DFT results

ordered Sc2Te2.5S0.5 (C2/m), hole transport
functional: r2SCAN+SOC
remark: The undoped crystal's own electrons and holes change the coefficient by 10 μV/K or more up to 10²¹ per cm³ at 300 K, up to 10²¹ at 600 K and up to 10²¹ at 900 K, and the second set's often at heavier doping and lower temperature too. Those values, of which some even have their sign reversed, hang on the overlap, and on giving electrons and holes the same relaxation time. r2SCAN can close a real gap
maximum power factor per unit relaxation time (PF/τ) at 300 K: 0.64 ×10¹⁰ W/(m K² s)
maximum power factor per unit relaxation time (PF/τ) at 600 K: 1.3 ×10¹⁰ W/(m K² s)
maximum power factor per unit relaxation time (PF/τ) at 900 K: 1.2 ×10¹⁰ W/(m K² s)

BaGe2S5 (Fd-3m), electrons
functional: r2SCAN+SOC
maximum power factor per unit relaxation time (PF/τ) at 300 K: 11 ×10¹⁰ W/(m K² s)
maximum power factor per unit relaxation time (PF/τ) at 600 K: 17 ×10¹⁰ W/(m K² s)
maximum power factor per unit relaxation time (PF/τ) at 900 K: 24 ×10¹⁰ W/(m K² s)

tricalcium diphosphide (C2/m), hole transport
functional: r2SCAN+SOC
maximum power factor per unit relaxation time (PF/τ) at 300 K: 9.3 ×10¹⁰ W/(m K² s)

SnPb3Te4 (Pm-3m), n-type carriers
functional: HSE06+SOC
maximum power factor per unit relaxation time (PF/τ) at 300 K: 4.8 ×10¹⁰ W/(m K² s)
maximum power factor per unit relaxation time (PF/τ) at 600 K: 19 ×10¹⁰ W/(m K² s)
maximum power factor per unit relaxation time (PF/τ) at 900 K: 44 ×10¹⁰ W/(m K² s)